RaTiO3 (R3m) / DD-RSH-CAM with spin-orbit coupling / calculated Eg^dir − Eg (DD-RSH-CAM) 0.14 eV
monoclinic YGa3N4 (Cm, No. 8) / DD-RSH-CAM with spin-orbit coupling / calculated Eg^dir − Eg (DD-RSH-CAM) 0.28 eV
cubic scandium mononitride / DD-RSH-CAM / calculated Eg^dir − Eg (DD-RSH-CAM) 1.07 eV
rhombohedral CaMgTe2 (R-3m, No. 166) / DD-RSH-CAM with spin-orbit coupling / calculated Eg^dir − Eg (DD-RSH-CAM) 0.92 eV
orthorhombic bismuth metasilicate (Cmc2_1, No. 36) / DD-RSH-CAM with spin-orbit coupling / calculated Eg^dir − Eg (DD-RSH-CAM) 0.00 eV
monoclinic Cd2Sn2AsP3 (C2, No. 5) / DD-RSH-CAM with spin-orbit coupling / calculated Eg^dir − Eg (DD-RSH-CAM) 0.00 eV
monoclinic scandium tantalate (P2_1/c, No. 14) / DD-RSH-CAM with spin-orbit coupling / calculated Eg^dir − Eg (DD-RSH-CAM) 0.00 eV
tetragonal Li2Ba2O3 (I4/mmm, No. 139) / DD-RSH-CAM with spin-orbit coupling / calculated Eg^dir − Eg (DD-RSH-CAM) 0.28 eV
rhombohedral yttrium oxyfluoride / DD-RSH-CAM with spin-orbit coupling / calculated Eg^dir − Eg (DD-RSH-CAM) 0.00 eV